Calculated properties

Formula & Functional & Remark & Inverse interface capacitance with relaxed ions [m²/F] & Added equivalent oxide thickness with relaxed ions [Å] \\
\hline
Ag(110) covered by triclinic HfZrO4(101) & r2SCAN+rVV10 & an idealized interface; this method failed its lab check & 2.4 & 0.8 \\
WC(10-10) covered by MgO(100) & r2SCAN+rVV10 & an idealized interface; this method failed its lab check & -2.6 & -0.9 \\